* fergusonite LaNbO$_{4}$, La vacancy ($\mathrm{V_{La}}$): r²SCAN with HSE06 band edges unpaired electron count at charge +2 1, unpaired electron count at charge +1 2, unpaired electron count at charge -3 0.00